[r2SCAN+U] orthorhombic Ba4CoNbO8 (barium cobalt niobium oxide) (Cmmm, No. 65), (111)-oriented surface, terminated by O over 2 Ba, from the bulk band edges: surface electron affinity = 1.90 eV
[r2SCAN+rVV10] NaSrAuSe2 (P2/c): electron effective mass = 0.56 electron masses
[r2SCAN] Sc2Rh5B2Sb (P4/mbm): colour CIELAB (L*) = 75, colour CIELAB (a*) = -1, colour CIELAB (b*) = 2, colour CIELAB (C*) = 2
[PBEsol] Cu2MgSiTe4 (I-42m), (001) surface: surface energy = 0.35 J/m²
[BEEF-vdW] orthorhombic silver gallium oxide (Pna21, No. 33), substitutional Ge impurity at the Ga site, substituted fraction x = 1/8 (remark: doubtful: it includes the strain energy of another functional's geometry): substitution energy = 0.50 eV
[r2SCAN] tetragonal CeRu2Si2 (cerium ruthenium silicide) (I4/mmm, No. 139): permittivity at 633 nm (ε1) = 6.1, permittivity at 633 nm (ε2) = 17
[r2SCAN+D3(BJ)] monoclinic Rb3Cs3Cl2Br4 (C2, No. 5): energy of mixing from Cs3ClBr2 and Rb3ClBr2 in the Immm structure = 4.689 meV/atom
[PBEsol] La2Ag2SbP (P-6m2): formation energy = -0.77 eV per atom
[r2SCAN] Ba2PdZn6Al (R-3m): mean Bader charge (Ba) = 1.21 e, mean Bader charge (Pd) = -0.97 e, mean Bader charge (Zn) = -0.31 e, mean Bader charge (Al) = 0.39 e
[r2SCAN] tetragonal Ba2RhZn4 intermetallic (I4/mmm, No. 139): mean interband ε2 from 800 to 2500 nm = 16
[r2SCAN+rVV10] monoclinic BaSr2CaTe4 (barium strontium calcium telluride) (P2/m, No. 10), at 600 kelvin: lattice thermal conductivity = 2.2 W/(m K), isotopically pure lattice thermal conductivity = 2.2 W/(m K), lattice thermal conductivity in 100 nm grains = 1.7 W/(m K), lattice thermal diffusivity = 2.0 mm²/s, isochoric heat capacity = 1.10 MJ/(m³ K), heat capacity weighted anharmonic linewidth percent of frequency = 3.7
[r2SCAN+rVV10] orthorhombic Ba2CaBi2 intermetallic (Cmc21, No. 36): field gradient Vzz (Ca) = 1.08 ×10²¹ V/m², field gradient's asymmetry (Ca) = 0.59, quadrupole coupling size (Ca) = 1.07 MHz, highest NQR line (Ca) = 0.220 MHz
[r2SCAN+U] LiCeTiO4 (P4/nmm): hole mass (in the ab plane) = 2.7 m_e
[HSE06] L-SbOF (Pnma), (102) surface, ending in Sb over F, O (out of OF), half a plane of Sb and OF, from the bulk band edges: surface ionization energy = 5.67 eV
[r2SCAN+U] triclinic CrZnSiO5 (P-1, No. 2): other spins edge below the valence band top = 0.58 eV, other spins edge above the conduction band bottom = 1.92 eV
[r2SCAN+rVV10] zinc metagermanate (0001) grown on hexagonal cadmium sulfide (0001)A: work of separation = 1.00 J/m², shortest distance across = 2.31 Å, interface dipole = -0.0622 eV
[r2SCAN+U+rVV10 shifted to the HSE06 gap] trigonal TlSrMnCl6 (thallium strontium manganese chloride) (P-3, No. 147): calculated onset above band gap = 0.10 eV, onset of direct absorption at 10 per μm = 1.93 eV, direct absorption at 589 nm = 12 per μm, efficiency of an ideal solar cell 0.5 μm thick by direct absorption = 25.8 %
[r2SCAN] trigonal Ta4W2Ru3 intermetallic (P-3m1, No. 164): resistivity from phonons at 300 K (in the basal plane) = 65.44 μΩ cm, resistivity from phonons at 300 K (along c) = 40.72 μΩ cm, electron-phonon coupling constant λ = 0.878, electrons' mean free path at 300 K = 2.409 nm
[r2SCAN] amorphous Al71Si29 oxide (remark: a learned potential made the glass): static dielectric constant = 7.506
[r2SCAN+rVV10] tetragonal HgLi2GeSe4 (I-42m, No. 121): energy above hull = 0.0 meV/atom, cohesive energy = 3.10 eV/atom, density = 5.18 g/cm³, formation energy with spin-orbit coupling = -0.748 eV/atom; vs experiment: HgLi2GeSe4 (orthorhombic, Pmn21): density = 5.119 g/cm³ (calculated from X-ray cell)
[r2SCAN+rVV10] tetragonal MgAl2Te4 (magnesium aluminum telluride) (I-42m, No. 121), at 600 kelvin: lattice thermal conductivity = 3.5 W/(m K), isotopically pure lattice thermal conductivity = 3.5 W/(m K), lattice thermal conductivity in 100 nm grains = 2.5 W/(m K), lattice thermal diffusivity = 2.7 mm²/s, isochoric heat capacity = 1.27 MJ/(m³ K), heat capacity weighted anharmonic linewidth percent of frequency = 1.7
[PBEsol] SrIn2O4 (Pnma), -1.6% biaxial strain in the (001) plane: lowest optical phonon at the zone centre (negative if imaginary) = 72.41 cm⁻¹, mean electronic relative permittivity = 4.636, long-wavelength refractive index (mean over directions) = 2.153
[LDA] HfSi3C4 (Amm2), Amm2 order: calculated band gap = 0.91 eV
[r2SCAN+U] Mg2CoF6 (R3): electrons per atom (filled shells, Co 3d) = 7.1, band centre from the valence band top (filled shells, Co 3d) = -2.06 eV, electrons per atom (filled shells, F 2p) = 5.8, band centre from the valence band top (filled shells, F 2p) = -3.80 eV